According to r²SCAN, Al<sub>7</sub>Zn<sub>5</sub> [No. 25] has an ε<sub>2</sub>^inter(0.5 eV) of 210, an ε<sub>2</sub>^inter(0.75 eV) of 70, an ε<sub>2</sub>^inter(1 eV) of 33, an ε<sub>2</sub>^inter(1.25 eV) of 22, an ε<sub>2</sub>^inter(1.5 eV) of 20 and an ε<sub>2</sub>^inter(2 eV) of 35.
According to r²SCAN, MoNi [No. 51] has a ΔE<sub>f</sub> of 0.0 eV/atom.
According to PET-MAD-S 1.6 (machine-learned potential), CsNS<sub>3</sub> [No. 160] has a ΔE<sub>f</sub> of -0.1 eV/atom.
At the HSE06 level, Al<sub>5</sub>NbTi<sub>2</sub> [No. 25] shows a density of states within about 0.2 eV of the Fermi energy of 0.303 states/eV per atom, a modulus of rigidity (Hill average) of 88.45 GPa, an isotropic Young's modulus in the Voigt–Reuss–Hill (VRH) scheme of 215.2 GPa, a Poisson's ratio (Voigt–Reuss–Hill average) of 0.217, a longitudinal sound speed in the polycrystalline material of 7.606 km s⁻¹ and a transverse elastic wave velocity in the polycrystal of 4.574 km s⁻¹.
According to evGW0 from r2SCAN, TaNbO2N2 [C2/m] has an E<sub>g</sub>^dir (evGW₀) of 3.27 eV.
According to r2SCAN+rVV10 with HSE06 band edges, F on Se's site in SiSe2 [I4/mcm] (in the growth that favours it most) has an E<sub>form</sub> (E<sub>F</sub> at midgap) of 1.70 eV.
At the PBEsol level, AsTa [No. 109] (at 8 GPa) shows a (V − V<sub>0</sub>)/V<sub>0</sub> of -3.836 %.
At the r2SCAN+rVV10 level, LaSSe [No. 14] shows a calculated density of 5.70 g/cc, a decomposition energy ΔE<sub>d</sub> (compound minus competing phases) of -17 meV atom⁻¹, a cohesive energy of 5.47 eV/atom and a DOS at the Fermi level of 0.02 per eV per atom.
According to r²SCAN, Pd3PtAu2 [P4/mmm] has a density of states at the Fermi level with spin-orbit coupling of 0.89 per eV per atom.
At the r²SCAN level, La<sub>2</sub>LiPt<sub>4</sub>Si<sub>3</sub> [No. 115] shows a ratio of absorption cross-section to particle volume for a small sphere suspended in water at wavelengths of 400 to 700 nm of 20 μm²/μm³ and a ratio of absorption cross-section to particle volume for a small sphere suspended in water at wavelengths of 700 to 1350 nm of 7.7 μm²/μm³.
At the r²SCAN level, GeLa<sub>3</sub>Zn<sub>2</sub> [No. 164] shows an energy width ΔE of the hyperbolic window of 0.00 eV and an average interband ε₂ between 800 and 2500 nm of 33.
At the r²SCAN level, FeHfIr<sub>4</sub>Zn<sub>2</sub> [No. 123] shows a lightness in the CIE L*a*b* color space of 78, an a* (CIELAB colour) of 0.00, a b* (CIELAB color) of 0.00 and a chroma in the CIE L*a*b* colour space of 0.00.
According to r²SCAN, Ga<sub>5</sub>Sc<sub>3</sub> [No. 63] has an average Bader volume per Sc atom of 11.9 Å^3 and an average Bader volume per Ga atom of 21.7 Å^3.
At the r2SCAN+rVV10 level, amorphous Ge21Sb6Se73 (remark: a learned potential made the glass) shows a clamped-ion relative permittivity of 7.19 and an ε<sub>s</sub> of 11.4.
According to r²SCAN, Cu<sub>2</sub>NbNi<sub>9</sub> [No. 123] has a shear modulus of elasticity of 88.4 GPa, a Young modulus of 233 GPa, a Poisson's ratio of 0.32, a calculated density of 9.28 g/cc, a K of 212 GPa and an elastic anisotropy index Aᵁ of 1.1.
At the DD-RSH-CAM level, F substituting for O in Lu<sub>2</sub>O<sub>4</sub> [No. 12] (site 4i at 0.15 0 0.85) shows a trap level E<sub>t</sub> − E<sub>v</sub> (+/-) of 3.12 eV and a trap depth E<sub>c</sub> − E<sub>t</sub> (+/-) of 4.41 eV.
At the r²SCAN level, a defect pair of an O monovacancy and Zn substituting for In in bixbyite In<sub>2</sub>O<sub>3</sub> [No. 206] shows an association energy (energy cost of separating the pair) for Zn<sub>In</sub> (q = -1) + V<sub>O</sub> (q = +2) ⇌ (Zn<sub>In</sub>-V<sub>O</sub>) (q = +1) of 1.37 eV.
According to r2SCAN+rVV10, BaCs<sub>2</sub>I<sub>6</sub>Li<sub>2</sub> [No. 12] has an average Bader volume per Cs atom of 44.0 Å^3, an average Bader volume per Li atom of 4.4 Å^3, an average Bader volume per Ba atom of 29.5 Å^3 and an average Bader volume per I atom of 63.5 Å^3.
At the r2SCAN + spin-orbit coupling level, LiAlF4 [C2/c] shows a valence-band spin splitting Δ<sub>v</sub> of 0.00 meV, a valence-band spin-splitting coefficient α of 0.00 eV Å, a conduction-band spin splitting of 0.00 meV and a spin-splitting parameter α of the conduction band of 0.00 eV Å.
Experimentally, O3W (P21/c) has a refractive index of 2.3, an electronic permittivity of 5 (300 K) and a size of the birefringence of 0.42 (single crystal, 298 K, maximum birefringence, modified Chaulnes method). At the r2SCAN shifted to the HSE06 gap level, O<sub>3</sub>W [No. 62] shows a refractive index in the long-wavelength limit of 2.62, an optical permittivity ε<sub>opt</sub> of 6.86, a n at 589 nm of 2.93, a long-wavelength birefringence of 0.026, a double refraction for 589 nm light of 0.034 and a threshold energy for direct absorption of 1 per micrometer of 2.47 eV.
According to r²SCAN, ZrTiO4 [P21212] has an electron effective mass along [100] of 3.0 m0, a m<sub>e</sub>*[010] of 5.6 m0 and an effective mass of electrons along the crystallographic c axis of 17 m0.
According to r²SCAN, CsP<sub>3</sub>Zn<sub>4</sub> [No. 123] has a ΔE<sub>f</sub> of -0.4 eV/atom.
At the r²SCAN level, GaGe<sub>2</sub>In<sub>2</sub>RhSc<sub>3</sub> [No. 38] shows a size of the Ge NMR quadrupolar coupling C<sub>Q</sub> of 37.1 MHz and a highest ν<sub>NQR</sub>(Ge) of 6.17 MHz.
At the r²SCAN level, AlCu<sub>2</sub>GaO<sub>4</sub> [No. 164] shows an optical permittivity ε<sub>opt</sub> of 5.36, an ε<sub>ionic</sub> of 4.06, an index of refraction of 2.32, an optical birefringence of 0.334, a normal-incidence reflectivity from ε<sub>∞</sub> of 0.157 and an electronic polarizability volume of 11.8 Å³ per formula unit.